Within r2SCAN+U, Rb3MnF7 (space group P4/mbm) is found to have an effective density of states in the valence band at 300 K of 2.5e+21 cm^-3, an energy separation to the next valence band of the same spin of 0.00 eV and an energy separation between the spin-up and spin-down valence-band maxima of 0.00 eV.
tetragonal BiGe2Rh5Y2 (space group P4/mbm, no. 127) was studied in r2SCAN, where its intraband plasma frequency equals 3.47 eV, its RMS Fermi velocity equals 3.47 ×10⁵ m/s, its product of resistivity and mean free path equals 16.9 ×10⁻¹⁶ Ω m², its ω_p,min equals 2.21 eV, its largest intraband plasma frequency equals 5.13 eV and its resistivity–mean free path product along the best axis equals 8.68 ×10⁻¹⁶ Ω m².
Within r2SCAN+rVV10, hexagonal NiSb(10-11) deposited on cubic ZnSe(100) (remark: this method failed a lab check: work of separation) is found to have an interface separation energy of 1.02 J/m^2.
Within PET-OMat-S (machine-learned potential), Sn5Si3 (space group P-43m) is found to have a softest optical mode frequency at q = 0 (negative if unstable) of 52.78 cm-1.
Within r2SCAN, monoclinic B12C2Mg is found to have an average Bader charge of Mg of 1.71 e, an average Bader charge of B of 0.25 e and an average Bader charge of C of -2.34 e.
orthorhombic MoNbO4 (space group Cmmm, no. 65) (double counting: fixed, bands: r2scan, kelvin: 600) was studied in r2SCAN+DMFT at 600 K with a fixed double counting, where its change in resistivity ρ on lowering the assumed scattering rate from Γ to Γ/10 equals 80 %.
Within PBEsol, Ge at the Ga position (site 3 of 4) in orthorhombic AlGa7Sb8 (space group Amm2, no. 38) (on 1 of 14 sublattice sites) (remark: doubtful) is found to have a substitution energy E_sub of 0.70 eV.
rhombohedral Au2BiSi (space group R-3m, no. 166) was studied in r2SCAN, where its stiffness matrix element C11 equals 139 GPa, its stiffness matrix element C12 equals 77.0 GPa, its stiffness matrix element C13 equals 93.2 GPa, its stiffness matrix element C33 equals 105 GPa, its stiffness matrix element C44 equals 42.2 GPa and its stiffness matrix element C14 equals 29.5 GPa.
Within r2SCAN, tetragonal CaGa2PdRh (space group I-4m2, no. 119) is found to have a volume of 18.3 A^3/atom.
orthorhombic Au2GaSr (space group Pnma, no. 62) was studied in r2SCAN, where its electric field gradient V_zz at Sr equals -3.43 ×10²¹ V/m², its quadrupole asymmetry parameter for strontium equals 0.81, its magnitude of the Sr quadrupole coupling constant equals 25.3 MHz, its max. NQR freq. (Sr) equals 3.98 MHz, its electric field gradient V_zz at Ga equals 5.85 ×10²¹ V/m² and its quadrupole asymmetry parameter for gallium equals 0.16.
orthorhombic AsGeP2Sn2 (space group Fmm2, no. 42) was studied in r2SCAN, where its ε′(633 nm) equals 7.8 and its imaginary dielectric function ε_2(633 nm) equals 19.
Cs3MoO8 (space group I-42m) was studied in r2SCAN, where its theoretical density equals 4.533 g cm⁻³, its mean NN distance equals 1.896 Å, its unit cell dimension a equals 7.422 Å, its cell parameter along the c axis equals 8.281 Å and its mean bond length between the Mo site and its 8 nearest neighbours equals 2.026 Å.
monoclinic Pb2S6Tl2U (space group C2/m, no. 12) was studied in r2SCAN+rVV10, where its 6s orbital population per Tl atom (occupied states) equals 1.9, its occupied Tl 6s band center relative to the valence band maximum equals -3.68 eV, its 6p orbital population per Tl atom (occupied states) equals 0.9, its 6s orbital population per Pb atom (occupied states) equals 1.9, its occupied Pb 6s band center relative to the valence band maximum equals -6.23 eV and its 6p orbital population per Pb atom (occupied states) equals 1.5.
Within r2SCAN, the (100) surface of orthorhombic CdO2Zn (space group Pna2_1, no. 33) (terminated by CdZnO over O) is found to have an energy of filled surface states above the top of the valence band of 0.21 eV and an isotropic part of the surface stress tensor (positive for tension) of -1.1 N/m.
Within r2SCAN+rVV10, the (112) surface of Ag2CdSiTe4 (space group I-42m) (ending in Te over Ag2CdSi and, on the other side, ending in 2 Te over Te) is found to have an average surface formation energy of 0.48 J/m^2 and a mean tensile surface stress τ (in-plane average) of -0.1 N/m.
C54 Al2Ru was studied in r2SCAN, where its pressure coefficient of the highest-frequency mode equals 3.4 cm-1/GPa, its mode Grüneisen parameter γ(ω_max) equals 1.31, its min. Grüneisen γ (modes ≥ 50 cm-1) equals 0.8 and its bulk modulus B equals 183 GPa.